First-principles data

* HfFe$_{5}$ (space group Cmmm, #65): DFT-PBEsol cell volume (Z = 2) 147.5 Å³
* TiPt$_{3}$ (space group Pmmn, #59): EAM (force field) conventional cell volume (8 atoms) 125.1 Å³
* Cs$_{3}$Mn$_{2}$AuO$_{4}$ (space group Pmna, #53): DFT-r2SCAN volume of the unit cell (20 atoms) 598.6 Å³, volume per atom 29.93 Å³
* CsP3O8 (space group P1): DFT-r2SCAN unit cell volume (Z = 1) 203.3 Å³, volume per atom 16.94 Å³
* ZrMn4Cu (space group F-43m): DFT-r2SCAN unit cell volume (Z = 4) 303.8 Å³, volume per atom 12.66 Å³
* Ba$_{2}$Y$_{2}$O$_{4}$IBr (space group P4mm, #99): DFT-r2SCAN conventional cell volume 467.7 Å³, number of formula units Z 2
* Rh$_{5}$RuAl$_{6}$ (space group Cmmm, #65): DFT-PBEsol cell volume (24 atoms) 314.3 Å³, volume per atom 13.10 Å³
* NaHg (space group I4/mmm, #139): DFT-PBEsol unit cell volume 396.2 Å³, number of formula units Z 8, volume per atom 24.76 Å³
* Cr4CdSb3O12 (space group Im-3): PBE+U volume of the unit cell 466.0 Å³, number of formula units Z 2
* NiAuPd$_{3}$Ag (space group P$\bar{6}$m2, #187): DFT-PBEsol volume of the conventional unit cell (6 atoms) 89.67 Å³
* AlBP2 (space group R3m): DFT (LDA) unit cell volume (hexagonal axes) 188.6 Å³, number of formula units Z 3
* orthorhombic ruthenium diboride: PET-OMAD-S (machine-learned potential) volume of the unit cell (Z = 2) 53.01 Å³
* Zn$_{2}$GeSiP$_{4}$ (space group I$\bar{4}$, #82): SevenNet-l3i5 (machine-learned potential) unit-cell volume 319.5 Å³, number of formula units Z 2
* Si$_{3}$NbO$_{8}$ (space group Cmmm, #65): MACE-MPA-0 (machine-learned potential) unit cell volume (24 atoms) 220.5 Å³
* ordered AlAs$_{0.8}$P$_{0.2}$ (space group C2, #5): r2SCAN+rVV10 unit cell volume (40 atoms) 889.6 Å³
* ordered Zr$_{0.5}$Ti$_{0.5}$O$_{2}$ (space group P2$_{1}$/m, #11): DFT-PBEsol cell volume V (12 atoms) 136.3 Å³
* AuCd5 (space group P21/m): DFT-PBEsol volume of the unit cell (Z = 2) 238.4 Å³
* BaBi (space group P6$_{3}$/mmc, #194): r2SCAN+rVV10 unit cell volume 178.3 Å³, number of atoms in the cell 4
* Ca$_{2}$PI (space group R$\bar{3}$m, #166): DFT-r2SCAN conventional cell volume (hexagonal axes, Z = 3) 357.0 Å³
* Ni$_{6}$Au$_{3}$Zn$_{2}$Cu (space group C2/m, #12): DFT-r2SCAN (remark: doubtful) unit-cell volume 305.5 Å³, number of atoms in the cell 24
* C$_{6}$N$_{4}$ (tetracyanoethylene) (space group P4$_{2}$/mnm, #136): DFT-HSE06 conventional cell volume (20 atoms) 423.4 Å³, volume per atom 21.17 Å³
* C4HNBr3 (space group P-1): r2SCAN+D4 unit-cell volume (18 atoms) 356.9 Å³
* Ge$_{2}$S$_{3}$ (space group Cmcm, #63): r2SCAN+rVV10 volume of the unit cell (20 atoms) 504.0 Å³
* SrIr$_{2}$Si$_{2}$ (space group I4/mmm, #139): HSE03 cell volume (10 atoms) 176.5 Å³
* theta-Al$_{2}$Cu (space group I4/mcm, #140): PBE+D3(BJ) cell volume V (Z = 4) 171.0 Å³
* monoclinic niobium ditelluride: vdW-DF3-opt2 unit-cell volume 468.7 Å³, number of atoms in the cell 18
* Cr$_{2}$Cu$_{5}$Ga$_{3}$ (space group Pmmm, #47): DFT-r2SCAN cell volume (Z = 1) 130.5 Å³
* YAgTe$_{2}$ (space group P$\bar{4}$2$_{1}$m, #113): DFT-r2SCAN unit cell volume (8 atoms) 239.4 Å³
* MgSnN$_{2}$ (magnesium tin nitride) (space group Cm, #8): SevenNet-l3i5+D3(BJ) (machine-learned potential) unit cell volume (Z = 4) 223.8 Å³
* Au$_{3}$PSe$_{4}$ (space group Pmn2$_{1}$, #31): DFT-PBEsol unit-cell volume (Z = 2) 370.9 Å³
* Cs$_{4}$ZnAs$_{2}$ (space group R$\bar{3}$m, #166): DFT (LDA) unit-cell volume (hexagonal axes) 864.0 Å³, number of formula units Z 3
* ZrAu$_{2}$Ga (space group Fm$\bar{3}$m, #225): DFT-PBEsol volume of the conventional unit cell (Z = 4) 284.9 Å³